monoclinic Hf₄VCrN₄ [Cm]
functional: r2SCAN
cell volume: 245.9 Å³
number of atoms in the cell: 20

tetragonal CaNiC [P4₂/mmc]
functional: r2SCAN
cell volume (Z = 2): 94.56 Å³
volume per atom: 15.76 Å³

hexagonal InBN₂ [P6̄2m]
functional: rev-vdW-DF2
cell volume: 149.1 Å³
number of atoms in the cell: 12

trigonal Zr₂WS₂Se₄ [P3m1]
functional: rev-vdW-DF2
cell volume: 201.3 Å³
number of atoms in the cell: 9

cubic RuNiAl₂ [Fm3̄m]
functional: PBEsol
cell volume (Z = 4): 199.1 Å³

monoclinic FeNi₃Al₂Si₂ [P2₁]
functional: r2SCAN
cell volume: 183.8 Å³
number of atoms in the cell: 16

monoclinic In₂V₂O₇ [C2/m]
functional: r²SCAN+U
cell volume: 293.5 Å³
number of atoms in the cell: 22

orthorhombic WCoPtNi [Pmmm]
functional: PBEsol
cell volume: 50.61 Å³
number of formula units Z: 1
volume per atom: 12.65 Å³